- AlZnMgAgTe4 in Pc: r2SCAN+rVV10 density 5.00 g/cm³, energy above competing phases 10 meV/atom, cohesive energy 3.13 eV/atom